Computed values

With r2SCAN with spin-orbit coupling, we obtain for Cu2ZnGeTe4 (#82) (temperature: 300, doping: 20) a transport effective mass of electrons for n = 10²⁰ cm⁻³ at room temperature of 0.33 m_0, a power factor S²σ at optimal electron doping at room temperature for a relaxation time of 10 fs of 3.9 μW/(cm K²), a maximum n-type power factor along the best axis at room temperature (τ = 10 fs) of 4.2 μW/(cm K²), a hole m*_cond at p = 10²⁰ cm⁻³ and 300 K of 0.45 m_0, a maximum p-type power factor at room temperature (τ = 10 fs) of 4.5 μW/(cm K²) and a maximum p-type power factor along the best axis at room temperature (τ = 10 fs) of 4.7 μW/(cm K²).

Calculations on Tl2ThSnTe4 (#74) with r2SCAN+rVV10 yield a min. optical phonon freq. (Γ point) of 25 cm^-1 and a phonon ω_max of 152 cm^-1.

With r2SCAN, we obtain for HfTa3C4 (Pm-3m) a D_calc of 14.02 g/cm3, an energy above the convex hull of competing phases of 10 meV atom⁻¹, a cohesive energy (E_coh) of 8.39 eV per atom and a DOS at EF of 0.27 per eV per atom.

Calculations on Si3GeSn2 (#8) with PBEsol yield a mean atomic volume of 24.8 Å³/atom.